Simulation summary

- orthorhombic CaRhZn (Imma, #74): r2SCAN unscreened intraband plasma energy 3.86 eV, unscreened plasma energy (minimum over polarisation directions) 3.06 eV, lowest-energy plasmon 11.04 eV, −ε′/ε″ (633 nm) 0.42, absorptance averaged over the solar spectrum in the opaque limit 39 %, daylight transmittance of a 10 nm film 31 %
- orthorhombic AuCu3Pd4 (Pmma, #51): r2SCAN unscreened intraband plasma energy 4.91 eV, unscreened plasma energy (minimum over polarisation directions) 4.34 eV, −ε′/ε″ (633 nm) 0.44, absorptance averaged over the solar spectrum in the opaque limit 34 %, daylight transmittance of a 10 nm film 27 %, hyperbolic window width 0.00 eV
- rhombohedral Ge2Sc3 (R-3, #148): r2SCAN unscreened intraband plasma energy 1.38 eV, unscreened plasma energy (minimum over polarisation directions) 1.08 eV, lowest-energy plasmon 15.67 eV, absorptance averaged over the solar spectrum in the opaque limit 51 %, daylight transmittance of a 10 nm film 30 %, hyperbolic window width 0.00 eV
- tetragonal In5Pd4Pt (P4/mmm, #123): r2SCAN unscreened intraband plasma energy 7.35 eV, unscreened plasma energy (minimum over polarisation directions) 7.07 eV, lowest-energy plasmon 11.51 eV, −ε′/ε″ (633 nm) 0.38, absorptance averaged over the solar spectrum in the opaque limit 30 %, daylight transmittance of a 10 nm film 43 %
- tetragonal Mn5NbTi4 (P4/mmm, #123): r2SCAN unscreened intraband plasma energy 4.15 eV, unscreened plasma energy (minimum over polarisation directions) 2.79 eV, lowest-energy plasmon 15.96 eV, absorptance averaged over the solar spectrum in the opaque limit 42 %, daylight transmittance of a 10 nm film 20 %, hyperbolic window width 0.00 eV
- Zr2MoGa (P4/mmm): r2SCAN unscreened intraband plasma energy 4.40 eV, unscreened plasma energy (minimum over polarisation directions) 3.82 eV, lowest-energy plasmon 16.95 eV, absorptance averaged over the solar spectrum in the opaque limit 43 %, daylight transmittance of a 10 nm film 18 %, hyperbolic window width 0.00 eV
- tetragonal H6MgNa2Pd (P4/mmm, #123): r2SCAN unscreened intraband plasma energy 4.23 eV, unscreened plasma energy (minimum over polarisation directions) 0.73 eV, lowest-energy plasmon 2.81 eV, spectral width of the transmission window above the plasmon 0.10 eV, −ε′/ε″ (633 nm) 1.8, absorptance averaged over the solar spectrum in the opaque limit 45 %
- monoclinic HfN4Sc2Y (P2/m, #10): r2SCAN unscreened intraband plasma energy 5.00 eV, unscreened plasma energy (minimum over polarisation directions) 4.88 eV, lowest-energy plasmon 1.82 eV, spectral width of the transmission window above the plasmon 0.81 eV, absorptance averaged over the solar spectrum in the opaque limit 49 %, daylight transmittance of a 10 nm film 94 %
- hexagonal PPdZr (P-62m, #189): r2SCAN unscreened intraband plasma energy 2.92 eV, unscreened plasma energy (minimum over polarisation directions) 2.73 eV, lowest-energy plasmon 18.73 eV, absorptance averaged over the solar spectrum in the opaque limit 51 %, daylight transmittance of a 10 nm film 28 %, hyperbolic window width 0.00 eV
- rhombohedral InO2Sn (R-3m, #166): r2SCAN unscreened intraband plasma energy 5.76 eV, unscreened plasma energy (minimum over polarisation directions) 1.73 eV, lowest-energy plasmon 15.23 eV, −ε′/ε″ (633 nm) 3.2, absorptance averaged over the solar spectrum in the opaque limit 39 %
- Pt4AgZn5 (P4/mmm): r2SCAN unscreened intraband plasma energy 7.04 eV, unscreened plasma energy (minimum over polarisation directions) 6.53 eV, −ε′/ε″ (633 nm) 0.58, absorptance averaged over the solar spectrum in the opaque limit 32 %, daylight transmittance of a 10 nm film 34 %, hyperbolic window width 0.00 eV
- monoclinic Ga2Pt8Sn (C2/m, #12): r2SCAN unscreened intraband plasma energy 4.19 eV, unscreened plasma energy (minimum over polarisation directions) 3.80 eV, lowest-energy plasmon 20.88 eV, −ε′/ε″ (633 nm) 0.28, absorptance averaged over the solar spectrum in the opaque limit 38 %, daylight transmittance of a 10 nm film 24 %